{"formula": "SnNb3S6", "sg": "P6_322, no. 182", "xc": "GGA-PBE", "net magnetic moment [μB per atom]": 0.00}